HSE06 hybrid DFT gives Gd<sub>2</sub>AsO<sub>5</sub> (space group P-1, No. 2) (temperature: 300) a share of the heat-carrying phonons' scattering that is by four-phonon collisions at 300 K by the Boltzmann equation in HSE06 of 7.0 % and a free path beyond which half of the heat is carried at 300 K by the Boltzmann equation in HSE06 of 17.2 nm.